Computed values

When YOBr [P4/nmm] is calculated with DFT-PBEsol, the softest optical mode frequency at q = 0 (negative if unstable) is 66.99 cm-1, the ε_∞ (isotropic average) is 4.212, the long-wavelength refractive index n_∞ averaged over polarisation directions is 2.052 and the double refraction (n_e − n_o) is -0.178.
When rhombohedral Ba3GdInS6 [#167] (T/K = 600) is calculated with r2SCAN+rVV10, the lattice thermal conductivity κ_L of an individual 100 nm crystallite along the a axis is 0.77 W/(m K), the κ_L along b in a single 100 nm grain is 0.77 W/(m K) and the grain-interior phonon thermal conductivity parallel to c at 100 nm grain size is 1.1 W/(m K).
We ran r2SCAN with spin–orbit coupling on orthorhombic CoCrSe2 [#25] and found that its orbital moment μ_L of Co for spins parallel to the a axis is 0.098 μ_B and its μ_orb of Co (spins ∥ b) is 0.098 μ_B.
When monoclinic InSe4Ta [#12] is calculated with r2SCAN+rVV10, the solar-weighted absorptance of an optically thick sample is 60 %, the visible light transmission (VLT) through a 10 nm film is 36 %, the hyperbolic bandwidth is 0.00 eV and the average imaginary part of the interband relative permittivity (800–2500 nm) is 8.6.
We ran r2SCAN+rVV10 with HSE06 band edges on PdSe(001) contacted by HfN(100) (remark: this method failed a lab check: a barrier's change between two metals on one substrate) and found that its Schottky barrier Φ_n is 0.08 eV and its Schottky barrier Φ_p is 0.83 eV.
When tetragonal AlH5Na2 [#123] (+3.6% biaxial strain parallel to (110), zero out-of-plane strain) is calculated with DFT (r2SCAN), the photon energy at which the absorption coefficient reaches 10 μm⁻¹ is 5.102 eV, the R(589 nm) is 7.448 %, the index of refraction at 589 nm is 1.751, the imaginary refractive index (589 nm) is 0.000, the index of refraction at 193 nm is 2.563 and the imaginary refractive index (193 nm) is 0.873.
We ran r2SCAN+rVV10 with HSE06 band edges on the W0.75Mo0.25Se2/PtSeS vdW heterojunction (remark: this method failed a lab check: barrier for holes) and found that its VBO (PtSeS − W0.75Mo0.25Se2) is -1.275 eV.
When P4/mbm Mo3B2(100) on Pm-3m MgAu(110) is calculated with r2SCAN+rVV10, the work of separation is 2.90 J/m², the shortest interatomic distance across the interface is 2.38 angstrom and the contact potential across the interface is 0.31 eV.
When Y3Rh2Ir [P4/mmm] is calculated with DFT (r2SCAN), the plasma energy is 3.82 eV, the Fermi velocity v_F (rms) is 5.52 ×10⁵ m/s, the resistivity–mean free path product (ρλ) is 20.8 ×10⁻¹⁶ Ω m², the lowest plasma frequency ω_p is 3.53 eV, the maximum plasma frequency is 4.35 eV and the ρ × λ (best axis) is 16.5 ×10⁻¹⁶ Ω m².
When a (110)-oriented tetragonal Ca5Sr4 surface [#139] (outermost layer Sr2Ca, subsurface 3 Ca) is calculated with DFT (r2SCAN), the Sr surface-atom displacement along the outward normal, referenced to the slab center is -0.01 angstrom and the Ca surface-atom displacement along the outward normal, referenced to the slab center is -0.32 angstrom.
We ran DFT (r2SCAN) on a (113)-oriented orthorhombic As3BaRh5 surface [#63] and found that its specific surface energy is 1.24 J/m².
We ran DFT (r2SCAN) on tetragonal Ba4O12TiZr3 [#107] and found that its calculated density is 6.15 g/cm^3.
We ran DFT (r2SCAN) on a (110)-oriented orthorhombic In5Y3 surface [#63] (outermost layer In, subsurface Y) and found that its workfunction is 3.97 eV.
We ran SevenNet-l3i5 (machine-learned potential) on rhombohedral La2O6SrTa [#148] and found that its B_0 is 80 GPa.
When cubic AuLuSi [#216] (temperature: 300, bands: hse06, carriers: holes, doping: 19) is calculated with strained cells' stresses (r2SCAN), the P-wave modulus (AMSET input) is 164 GPa.
When tetragonal H7K3Si [#127] is calculated with SevenNet-l3i5 (machine-learned potential), the Voigt–Reuss–Hill shear modulus is 6.10 GPa, the Hill Young's modulus E_H is 14.40 GPa, the second-order elastic constant C11 is 7.97 GPa, the second-order elastic constant C12 is 3.49 GPa, the second-order elastic constant C13 is 5.72 GPa and the second-order elastic constant C33 is 37.88 GPa.